Calculated properties

monoclinic Rb3HIBr (#12)
functional: r2SCAN+rVV10
EFG Vzz (H): -0.153 ×10²¹ V/m²
ηQ(H): 0.17
unsigned quadrupole coupling constant (QCC) of H: 0.011 MHz
highest pure quadrupole resonance frequency of hydrogen: 0.008 MHz
EFG Vzz (I): -1.58 ×10²¹ V/m²
ηQ(I): 0.15

NiSi(001) film on Si(001) substrate, Co on the Ni site at the interface, 1.12 × 10¹⁴ atoms per square centimeter
functional: r2SCAN meta-GGA
remark: the contact is strongly strained; an idealized interface; this method failed its lab check
energy of an interstitial in bulk Si relative to the main interface site: 2.29 eV
site energy for Ni-site substitution in the third atomic plane of NiSi (referenced to the main interfacial site): 0.04 eV
E(Ni site, 4th atomic layer of NiSi) − E(main interface site): 0.00 eV
E_rel (Ni site, NiSi interior, main interface site = 0): -0.06 eV

rhombohedral CrOs2Rh2 (#166), double counting: fixed, bands: pbesol, kelvin: 600
functional: PBEsol+DMFT at 600 K with a fixed double counting
magnetic-ion contribution to the states at the poorer edge of the DMFT gap (0 if there is no gap or a wide band sets it): 0.00 %

monoclinic HfV2O6 (#12)
functional: r2SCAN+U and HSE06
ε_inf: 4.09
ionic dielectric constant: 11.3
index of refraction (n): 2.02
refractive index anisotropy (Δn): 0.134
normal-incidence reflectance below the band gap: 0.114
electronic polarizability: 14.8 Å³ per formula unit

Ca2NH (Fd-3m)
functional: r2SCAN meta-GGA
minimum calcium–nitrogen bond distance d_min: 2.40 angstrom
minimum calcium–hydrogen bond distance d_min: 2.64 angstrom

Rb2CuTaSe4 (Fddd)
functional: r2SCAN+rVV10
remark: without LO-TO splitting
highest-frequency Γ mode without LO–TO splitting: 293 cm-1

I4/mmm In(101) on Pm-3m ScAl3(100), fit 4
functional: r2SCAN+rVV10
work per unit area to separate the interface into two free surfaces: 1.61 J/m^2
shortest interatomic distance across the interface: 2.90 angstrom
interfacial contact potential: 0.150 eV

orthorhombic Cr2C (#58)
functional: r2SCAN meta-GGA
ΔEf: 0.0 eV/atom

Dy2Hg3Sn3 (Pmmm)
functional: r2SCAN meta-GGA
remark: 4f levels left out
calculated band gap: 0.0 eV

cubic Mg6BiSbN (#216), +3% (001) biaxial strain
functional: PET-OMat-S (machine-learned potential)
ΔE vs. the undeformed cell: 4.127 meV per atom
average in-plane normal stress (+ tensile, − compressive): 1.022 GPa

Ge2Sb2Te5 (0001)/Sr3GaN3 (0001) interface
functional: r2SCAN+rVV10
work per unit area to separate the interface into two free surfaces: 0.56 J/m^2
shortest interatomic distance across the interface: 2.97 angstrom
interface dipole Δ: 1.04 eV

hexagonal Zr2N2Se (#194)
functional: HSE06 hybrid DFT
calculated direct gap Eg^dir: 2.48 eV
calculated E_gap with SO coupling: 1.11 eV
ρ_calc: 6.35 g/cc
E_hull (compound itself excluded from the hull): -154 meV per atom